Calculated properties

In$_{4}$PAs$_{3}$ (Pmm2) by PET-MAD-S 1.6 (machine-learned potential) => cell volume V (8 atoms) 221.8 Å³
Sn$_{2}$GeWSe$_{5}$ (Pc) by HSE06+D3 => cell volume V 837.4 Å³, number of formula units Z 4
fluorite-type SnO$_{2}$ (Fm$\bar{3}$m) by WC => cell volume V (Z = 4) 135.9 Å³
U2Sc (P6/mmm) by r²SCAN => cell volume V 62.67 Å³, number of formula units Z 1, volume per atom 20.89 Å³
zincblende GaSb (F$\bar{4}$3m) by optB86b-vdW => cell volume V 234.0 Å³, number of atoms in the cell 8, volume per atom 29.25 Å³
Ag$_{6}$SrF$_{8}$ (R$\bar{3}$) by PBEsol => cell volume V (hexagonal axes) 686.9 Å³, number of formula units Z 3
NiFe$_{5}$CoMn (P4/mmm) by PBE => cell volume V (8 atoms) 92.70 Å³
NbSiCSn (P3m1) by PET-MAD-S 1.6 (machine-learned potential) => cell volume V (4 atoms) 69.90 Å³
CuZnP2O7 (C2/c) by r²SCAN => cell volume V 475.2 Å³, number of formula units Z 4, volume per atom 10.80 Å³
SnSrBaO$_{4}$ (Cmc2$_{1}$) by PBEsol => cell volume V (28 atoms) 435.5 Å³
V$_{3}$ScMn$_{2}$Mg$_{8}$LiO$_{15}$ (Cm) by r2SCAN+U => cell volume V (60 atoms) 585.6 Å³, volume per atom 9.760 Å³
RaPt (P63/mmc) by r²SCAN => cell volume V (Z = 2) 129.9 Å³